DFT results

crystal & symmetry & theory & result \\
\hline
RbTiTaO$_5$ & Pnma & HSE06+D3 & volume of the unit cell (Z = 4) 453.8 Å³ \\
orthorhombic perovskite scandium aluminate & - & LAK & volume of the unit cell 188.4 Å³; number of atoms in the cell 20 \\
CsHgI$_3$ & Pmm2 & r²SCAN+rVV10 & volume of the unit cell 213.6 Å³; number of atoms in the cell 5 \\
YNiMn & Pmma & DFT-r2SCAN & volume of the unit cell 104.4 Å³; number of formula units Z 2; volume per atom 17.39 Å³ \\